Within r2SCAN, substitutional gallium on the silicon site (Ga$_\text{Si}$) in HfBeSi (space group #194) (1/24 substitution) is found to have a lattice constant a of 3.700 Å, a lattice constant c of 7.111 Å, a mean distance from the doped site to its 3 nearest neighbours of 2.158 Å and a change in volume per atom of 0.257 %.

Within r2SCAN, Al$_{3}$GaBAs$_{5}$ (space group #160) is found to have a lattice constant a of 3.901 Å, a lattice constant c of 48.00 Å, a density of 4.222 g/cm³ and a mean distance to the nearest neighbour of 2.338 Å.